First-principles data

compound, space group, method, remark, result
CsBiSiS4, P21/c, r²SCAN+rVV10, -, rate of change of the band gap with pressure -107 meV/GPa; calculated hydrostatic deformation potential of the gap (dE_g/dlnV) 2.17 eV; calculated slope of the minimum direct gap vs. ln(V/V_0) 2.45 eV; inverse volume compressibility 20.3 GPa
C4H12N2O10P2V2, P21/c, r²SCAN+U+rVV10, -, rate of change of the band gap with pressure 25.7 meV/GPa; calculated hydrostatic deformation potential of the gap (dE_g/dlnV) -1.13 eV; calculated slope of the minimum direct gap vs. ln(V/V_0) -1.12 eV; logarithmic derivative of the magnetic moment with respect to volume 0.05; inverse volume compressibility 43.9 GPa
LiErW2O8, P2/c, r2SCAN, 4f levels left out, rate of change of the band gap with pressure -1.5 meV/GPa; calculated hydrostatic deformation potential of the gap (dE_g/dlnV) 0.13 eV; calculated slope of the minimum direct gap vs. ln(V/V_0) -0.28 eV; inverse volume compressibility 89.1 GPa
Al2CrCl8, Pca21, r²SCAN+U+rVV10, -, rate of change of the band gap with pressure -140 meV/GPa; calculated hydrostatic deformation potential of the gap (dE_g/dlnV) 1.55 eV; calculated slope of the minimum direct gap vs. ln(V/V_0) 1.53 eV; logarithmic derivative of the magnetic moment with respect to volume 0.02; inverse volume compressibility 11.1 GPa